{"formula": "Ti2Pd3Au3", "sg": "No. 155", "xc": "DFT-r2SCAN", "nearest neighbours (Pd–Au) [Å]": 2.53, "nearest neighbours (Ti–Pd) [Å]": 2.80}
{"formula": "Ta2RhAu", "sg": "No. 47", "xc": "DFT-r2SCAN", "nearest neighbours (Ta–Ta) [Å]": 2.70, "nearest neighbours (Rh–Au) [Å]": 2.81}